{"formula": "Mn4Nb2O9", "sg": "#165", "case": "at a temperature of 600 K", "xc": "r2SCAN+U", "frequency below which heat is carried (50%) [cm-1]": 64, "frequency below which heat is carried (90%) [cm-1]": 179}